First-principles data

rock-salt NaBr by DFT (LDA) → bulk modulus K 27 GPa; vs measured: bulk modulus 19.9 GPa (298 K)
BiTlF8 [Cmmm, No. 65] by r²SCAN, averaged at 300 K → average hole effective mass 5.42 m0
FeCu4LiO8 [R3m, No. 160] by DFT-r2SCAN → heat of formation -0.98 eV/atom
HgBiAgBr6 [R3, No. 146] by DFT-HSE06 → theoretical bandgap 3.13 eV
RhYP [P6_3/mmc, No. 194] by DFT-PBEsol → logarithmic average phonon frequency ω_log 14.0 meV, clean-limit London penetration depth 53 nm, ξ_0 (clean limit) 47 nm, superconducting gap anisotropy on the Fermi surface 27 %, λ × mean-squared phonon energy 263 meV²
Ga2PdMg6 [P-62m, No. 189], wavelength: 300, thickness: 10 by DFT-PBEsol → CIE b* 1, CIE 1976 a,b chroma 1, solar absorptivity of a planar surface 22 %, light transmittance τ_v of a layer of thickness 10 nm under daylight illumination 17 %, spectral width of the hyperbolic region 0.00 eV, difference in reflectivity between polarization directions at a wavelength of 300 nm 1 points
PdSb5 [P-3m1, No. 164], nonmagnetic calculation by DFT-r2SCAN → cell volume per atom 26.1 Å3/atom
MoBr4 [P2/c, No. 13] by r²SCAN+rVV10 (remark: the magnetic order is undecided) → maximum local magnetic moment 1.42 μB, magnetisation μ_0M 0.16 T, abs(P(E_F)) 100 %, energy of the lowest non-ferromagnetic order relative to the ferromagnetic state 1.9 meV per magnetic atom
WHgO4 [I4_1/amd, No. 141] by DFT-r2SCAN → total magnetic moment per atom 0.00 μB per atom
SnCuSc [P6_3mc, No. 186] by DFT-r2SCAN → cell volume per atom 19.1 Å3/atom
Na2B2F4H4 [P-42m, No. 111], gap: G0W0 by the Bethe-Salpeter equation (on r²SCAN's bands, from G0W0's gap) → theoretical first bright exciton energy (based on the G0W0 gap) 8.77 eV
Os [P6_3/mmc, No. 194] by DFT-PBE → N(E) within ~0.2 eV of E_F 0.601 states/eV per atom, ⟨v_F⟩ 7.664 10⁵ m/s
Ti2O3 [C2/m, No. 12] by r²SCAN+U → maximum local magnetic moment 0.65 μB, magnetisation μ_0M 0.00 T
ClF2 [P-1, No. 2] by DFT-HSE06 → theoretical smallest valence-to-conduction band separation at the same k-point 3.50 eV
NiMoWTi [F-43m, No. 216] by DFT-PBEsol → N(E) within ~0.2 eV of E_F 1.253 states/eV per atom, ⟨v_F⟩ 2.753 10⁵ m/s, G_Hill 77.12 GPa, Hill-averaged Young's modulus 208.3 GPa, c11 301.3 GPa, c12 197.9 GPa
Tl3Hg4Pd2Pr [I4/mmm, No. 139] by PBEsol, Reuss's bound at 300 K → Reuss-averaged bulk modulus at room temperature (PBEsol) 62.1 GPa
CoPO3F [P6_3mc, No. 186] by r²SCAN+rVV10 → maximum local magnetic moment 2.61 μB, magnetisation μ_0M 0.00 T
ScLiO2 [I4_1/amd, No. 141] by DFT-r2SCAN → cell volume per atom 10.1 Å3/atom
Ga2CoMg [Pnma, No. 62] by DFT-r2SCAN → total magnetic moment per atom 0.00 μB per atom
YbGa2 [P63/mmc] by DFT-r2SCAN → density 8.61 g/cm3, energy relative to the most stable decomposition products -55 meV/atom, crystal binding energy relative to isolated atoms 3.24 eV/atom, density of states at the Fermi level 0.29 per eV per atom
BaBO2(OH) [P21/c] by HSE06, on the structure from r²SCAN, of the electrons alone, at long wavelengths → n (HSE06) 1.698, optical birefringence from the HSE06 hybrid functional 0.128
Nb2Ta [I4/mmm, No. 139], at the lattice parameters of TaMo2 by DFT-PBEsol → phonon-induced electrical resistivity parallel to the basal plane at room temperature 12.51 micro-ohm cm, phonon-limited resistivity along the c axis at room temperature 15.33 micro-ohm cm, λ_e-ph 1.043, electronic mean free path ℓ at room temperature 3.554 nm
Ti2VCN2 [I4/mmm] by DFT (LDA) → heat of formation -1.61 eV/atom
CsPd2Se3 [R-3m] by r²SCAN+rVV10 → density 5.86 g/cm3, energy relative to the most stable decomposition products 4 meV/atom, crystal binding energy relative to isolated atoms 3.68 eV/atom